Q: What does r2SCAN meta-GGA give for Cu4 Nb3 Si4 (Immm)?
A: The ħω_p is 2.73 eV, the root-mean-square Fermi velocity is 3.47 ×10⁵ m/s, the ρλ is 24.2 ×10⁻¹⁶ Ω m², the min. plasma freq. is 2.11 eV, the ħω_p (max) is 3.52 eV and the resistivity scaling figure of merit ρλ for the best axis is 15.0 ×10⁻¹⁶ Ω m².